Computed values

SrCu2O2 (space group I4_1/amd, No. 141), lithium-for-strontium substitution (LiSr), optimal growth conditions for forming the defect by r2SCAN with HSE06 band edges (remark: further charges may be stable) → defect formation energy at mid-gap 0.18 eV
ordered ZnTe0.5Se0.5 (space group P-4m2, No. 115), nickel-for-zinc substitution (NiZn), optimal growth conditions for forming the defect by r2SCAN+rVV10 with HSE06 band edges → defect formation energy at mid-gap 0.55 eV
HgIn4P4S (space group R3m, No. 160), europium-for-mercury substitution (EuHg), optimal growth conditions for forming the defect by r2SCAN+rVV10 with HSE06 band edges → defect formation energy at mid-gap 1.12 eV
Ga3Al2P3S3 (space group Pmm2, No. 25), hydrogen interstitial defect (H_i), optimal growth conditions for forming the defect by r2SCAN with HSE06 band edges → defect formation energy at mid-gap 1.04 eV
lapieite (CuNiSbS3), missing sulfur atom (VS), 4a (0.21, 0.13, 0.91), allowed μi giving the lowest defect ΔHf by r2SCAN with HSE06 band edges (remark: further charges may be stable) → defect formation energy at mid-gap 1.38 eV
CaSc2O4 (calcium scandate) (space group Cmcm, No. 63), zirconium-for-scandium substitution (ZrSc), optimal growth conditions for forming the defect by r2SCAN with HSE06 band edges (remark: further charges may be stable) → defect formation energy at mid-gap -1.60 eV
Ag2CdSnSeS3 (space group Cm, No. 8), indium-for-cadmium substitution (InCd), optimal growth conditions for forming the defect by r2SCAN+rVV10 with HSE06 band edges → defect formation energy at mid-gap 0.31 eV
kermesite (antimony oxysulfide) (space group P-1, No. 2), tellurium-for-antimony substitution (TeSb), most favourable growth environment for this defect, position 2i, (x, y, z) = (0.04, 0.67, 0.13) by r2SCAN+rVV10 with HSE06 band edges (remark: further charges may be stable) → defect formation energy at mid-gap 0.63 eV
Mg2ZnSeS2 (space group Cmc2_1, No. 36), missing zinc atom (VZn), optimal growth conditions for forming the defect by r2SCAN with HSE06 band edges → defect formation energy at mid-gap 1.90 eV
Bi2S6O21 (space group P-1, No. 2), copper interstitial defect (Cu_i), optimal growth conditions for forming the defect by r2SCAN+rVV10 with HSE06 band edges (remark: further charges may be stable) → defect formation energy at mid-gap 1.70 eV
dehydroxylated pyrophyllite (Al2Si4O11) (space group P-1), interstitial Al, in the growth that favours it most by r2SCAN+rVV10 with HSE06 band edges → defect formation energy at mid-gap 4.19 eV
Cu2ZnGeTe4 (space group I-4), Ge vacancy, in the growth that favours it most by r2SCAN+rVV10 with HSE06 band edges (remark: further charges may be stable) → defect formation energy at mid-gap 1.78 eV